First-principles data

formula & theory & remark & valence-band offset (film minus the substrate) [eV] & conduction-band offset (film minus the substrate) [eV] \\
\hline
Pmc2$_1$ AlInN$_2$(010) [wurtzite (10-10)]/Fm$\bar{3}$m Li$_2$O(111) junction & r2SCAN+rVV10 with HSE06 band edges & - & 1.56 & -2.60 \\
F$\bar{4}$3m SiGe(110)/F$\bar{4}$3m GaAs(110) junction & r2SCAN+rVV10 & not checked against measurements & 0.25 & 0.01 \\